ScPd6Ga2 (C2/m)
functional: r²SCAN
⟨V_Bader⟩(Sc): 9.9 Å^3
⟨V_Bader⟩(Pd): 17.2 Å^3
⟨V_Bader⟩(Ga): 12.4 Å^3

Sc2IrGa3 (Fmmm)
functional: r²SCAN
⟨V_Bader⟩(Sc): 11.0 Å^3
⟨V_Bader⟩(Ir): 26.0 Å^3
⟨V_Bader⟩(Ga): 18.3 Å^3